Crystal & Space group & System & Functional & Remark & Result \\
\hline
Na2TiTeO6 & R3 & -0.8% biaxial strain in the (0001) plane & HSE & - & lowest Γ-point phonon frequency excluding acoustic modes (imaginary reported as negative) 160.2 1/cm \\
monoclinic Ga2Ba3Se6 & No. 15 & - & r2SCAN+rVV10 & - & main component V_zz of the EFG tensor at Ga 4.62 ×10²¹ V/m²; EFG asymmetry parameter η at the Ga site 0.95; abs(C_Q) for Ga 19.1 MHz; highest-frequency Ga NQR line 10.9 MHz \\
YAgMo2O8 & C2/m & - & r²SCAN & - & bulk modulus K 109 GPa \\
La2Co3Si5 & Ibam & - & r²SCAN & - & atomic volume 16.1 Å^3/atom \\
LiMnPuO6 & P-31c & - & r2SCAN+U & - & abs(C_Q) for Mn 2.98 MHz; highest-frequency Mn NQR line 0.894 MHz; main component V_zz of the EFG tensor at O -6.79 ×10²¹ V/m²; EFG asymmetry parameter η at the O site 0.64; abs(C_Q) for O 4.20 MHz; highest-frequency O NQR line 1.18 MHz \\
LaNiRuAs2 & P4/nmm & - & r²SCAN & - & shear modulus G 67.4 GPa; Young's modulus (Y) 174 GPa; negative ratio of transverse to axial strain 0.29; calculated density 8.46 g cm⁻³; incompressibility K 138 GPa; elastic anisotropy index Aᵁ 0.22 \\
orthorhombic Zr2FeF11 & No. 72 & - & r2SCAN+U shifted to the HSE06 gap & - & energy at which direct absorption first reaches 1 per micrometre 5.16 eV; calculated blueshift of the absorption onset from the bandgap 0.03 eV; energy at which direct absorption first reaches 10 per micrometre 5.74 eV; absorption coefficient at 589 nm from direct transitions 0.00 per μm; ideal PCE at 0.5 μm absorber thickness (direct transitions only) 0.0 % \\
rhombohedral Al2YCNO & No. 166 & using the ScAl2CNO cell parameters & MACE-MPA-0 (machine-learned potential) & - & lowest Γ-point phonon frequency excluding acoustic modes (imaginary reported as negative) 93.74 1/cm \\
orthorhombic CuGdSrTeS2 & No. 63 & - & r2SCAN+rVV10 & - & n-type DOS effective mass 1.1 m0; effective density of states in the conduction band at 300 K 2.9e+19 cm^-3; ΔE to next CB (same spin) 0.30 eV; m_h 0.58 m0; density of states effective mass of holes 2.1 m0; effective density of states for holes at T = 300 K 7.5e+19 cm^-3 \\
Ra4PoI5 & Immm & - & r2SCAN+rVV10 & - & N(E_F) with SOC 0.35 per eV per atom \\
tetragonal IrTa2Ti2 & No. 139 & - & r²SCAN & - & Ti 3d partial density of states at the Fermi level per eV per Ti atom 0.79; Ta 5d partial density of states at the Fermi level per eV per Ta atom 0.97; Ir 5d partial density of states at the Fermi level per eV per Ir atom 0.33 \\
tetragonal Sn2Lu2Ca2O & No. 139 & - & r²SCAN & - & atomic volume 24.9 Å^3/atom \\
TiRe/Si(110) Schottky junction & - & - & r2SCAN with HSE06 band edges & this method failed its lab check & electron Schottky barrier 0.35 eV; hole Schottky barrier 0.77 eV \\
KCaP3O9 & P-6c2 & holes & HSE06 with spin–orbit coupling & - & maximum PF/τ at 300 K 11 ×10¹⁰ W/(m K² s); maximum PF/τ at 600 K 15 ×10¹⁰ W/(m K² s); maximum PF/τ at 900 K 15 ×10¹⁰ W/(m K² s) \\
orthorhombic Al4Pd2Y & No. 62 & - & r²SCAN & - & ⟨q_Bader⟩(Y) 1.56 e; ⟨q_Bader⟩(Pd) -3.17 e; ⟨q_Bader⟩(Al) 1.20 e \\
I4/mmm In(101) on Pmn21 AgCu2PS4(010) & - & - & r2SCAN+rVV10 with HSE06 band edges & this method failed a lab check: a barrier's change between two metals on one substrate & electron Schottky barrier 1.10 eV; hole Schottky barrier 1.40 eV \\